1. orthorhombic TlBi3O4I2 (space group Amm2): r²SCAN shifted to the HSE06 gap + SOC theoretical onset above band gap 0.23 eV, onset of direct absorption at 10 per μm 2.52 eV, direct absorption at 589 nm 0.00 per μm, efficiency of an ideal solar cell 0.5 μm thick by direct absorption 17.0 %
2. Rb3K2CuAs2 (space group R-3m): r²SCAN+rVV10 shifted to the HSE06 gap theoretical onset above band gap 0.69 eV, onset of direct absorption at 10 per μm 2.65 eV, direct absorption at 589 nm 0.82 per μm, efficiency of an ideal solar cell 0.5 μm thick by direct absorption 14.7 %
3. CuScSnSe2S (space group Cmcm): r²SCAN shifted to the HSE06 gap theoretical onset above band gap 0.57 eV, onset of direct absorption at 10 per μm 2.50 eV, direct absorption at 589 nm 0.050 per μm, efficiency of an ideal solar cell 0.5 μm thick by direct absorption 13.1 %
4. monoclinic FrRh5S8 (space group C2/m): r²SCAN shifted to the HSE06 gap theoretical onset above band gap 0.33 eV, onset of direct absorption at 10 per μm 1.86 eV, direct absorption at 589 nm 22 per μm, efficiency of an ideal solar cell 0.5 μm thick by direct absorption 21.8 %
5. rhombohedral TlBa2ReO6 (space group R-3): r²SCAN shifted to the HSE06 gap theoretical onset above band gap 0.00 eV, onset of direct absorption at 10 per μm 2.61 eV, direct absorption at 589 nm 0.00 per μm, efficiency of an ideal solar cell 0.5 μm thick by direct absorption 16.5 %
6. SrNdCuSe2S (space group Cmcm): r²SCAN shifted to the HSE06 gap (remark: 4f levels left out) theoretical onset above band gap 0.69 eV, onset of direct absorption at 10 per μm 3.40 eV, direct absorption at 589 nm 0.00 per μm, efficiency of an ideal solar cell 0.5 μm thick by direct absorption 9.9 %
7. monoclinic BaBeUN3 (space group P21/m): r²SCAN shifted to the HSE06 gap theoretical onset above band gap 0.11 eV, onset of direct absorption at 10 per μm 4.05 eV, direct absorption at 589 nm 0.00 per μm, efficiency of an ideal solar cell 0.5 μm thick by direct absorption 12.8 %
8. hexagonal ZnWN2 (space group P63/mmc): r²SCAN shifted to the HSE06 gap theoretical onset above band gap 1.43 eV, onset of direct absorption at 10 per μm 2.79 eV, direct absorption at 589 nm 0.00 per μm, efficiency of an ideal solar cell 0.5 μm thick by direct absorption 4.3 %
9. orthorhombic SrSmCuTe3 (space group Cmcm): r²SCAN+rVV10 shifted to the HSE06 gap (remark: 4f levels left out) theoretical onset above band gap 0.49 eV, onset of direct absorption at 10 per μm 2.78 eV, direct absorption at 589 nm 3.6 per μm, efficiency of an ideal solar cell 0.5 μm thick by direct absorption 18.0 %
10. tetragonal RbAcMo2O7 (space group P4/mmm): r²SCAN+U shifted to the HSE06 gap theoretical onset above band gap 0.54 eV, onset of direct absorption at 10 per μm 3.21 eV, direct absorption at 589 nm 0.46 per μm, efficiency of an ideal solar cell 0.5 μm thick by direct absorption 11.2 %
11. tetragonal SrCaOTe (space group P4/nmm): r²SCAN shifted to the HSE06 gap theoretical onset above band gap 0.35 eV, onset of direct absorption at 10 per μm 3.66 eV, direct absorption at 589 nm 0.00 per μm, efficiency of an ideal solar cell 0.5 μm thick by direct absorption 4.3 %
12. rhombohedral Y2CS (space group R3m): r²SCAN shifted to the HSE06 gap theoretical onset above band gap 0.00 eV, onset of direct absorption at 10 per μm 1.41 eV, direct absorption at 589 nm 22 per μm, efficiency of an ideal solar cell 0.5 μm thick by direct absorption 32.0 %